First-principles data

## hexagonal BaTiS3 (P63/mmc), electrons
HSE06+SOC results
thermopower at room temperature for a doping level of 1e+18 cm⁻³: -252 μV K⁻¹
thermopower at room temperature for a doping level of 1e+19 cm⁻³: -124 μV K⁻¹
thermopower at room temperature for a doping level of 1e+20 cm⁻³: -51 μV K⁻¹

## ordered Hg0.4Cd0.4Zn0.2Se (I-4m2)
r²SCAN+SOC results
remark: The undoped crystal's own electrons and holes change the coefficient by 10 μV/K or more up to 10¹⁹ per cm³ at 600 K and up to 10²⁰ at 900 K, and the second set's often at heavier doping and lower temperature too. Those values, of which some even have their sign reversed, hang on the gap, and on giving electrons and holes the same relaxation time. r2SCAN usually makes a gap too narrow. HSE06 gives these bands a gap of 0.68 eV
300 K thermoelectric power (TEP) without doping: -350 μV K⁻¹
600 K thermoelectric power (TEP) without doping: -186 μV K⁻¹
900 K thermoelectric power (TEP) without doping: -138 μV K⁻¹

## Pbam PbZrO3(011) on Pmn21 Cu3AsS4(010)
r²SCAN+rVV10 results
work of separation: 0.533 J m-2
shortest distance across the interface: 1.95 Å
interface dipole (ID): 0.173 eV

## CaBiO2Cl (P21/m), at 300 K
DFT-r2SCAN results
frequency below which phonons contribute 50% of κ_L in 100 nm grains: 56 cm^-1
frequency below which phonons contribute 90% of κ_L in 100 nm grains: 340 cm^-1

## Ac6US12 (R-3)
r²SCAN+rVV10 results
actinium electric field gradient (V_zz): -24.6 ×10²¹ V/m²
actinium electric field gradient (EFG) asymmetry parameter: 0.43
uranium electric field gradient (V_zz): 20.8 ×10²¹ V/m²
uranium electric field gradient (EFG) asymmetry parameter: 0.00

## TaMo5 (Cmmm)
DFT-r2SCAN results
lowest zone-center optical phonon frequency (negative if imaginary): 130.4 cm^-1

## Ca2Pt3Au4 (Fmmm)
DFT-r2SCAN results
Fermi-level DOS including spin-orbit effects: 0.31 per eV per atom

## ordered MgCu2Si0.5Ge0.5S3Se (Cm)
optB88-vdW results
hole effective mass (harmonic mean over directions): 0.556 mₑ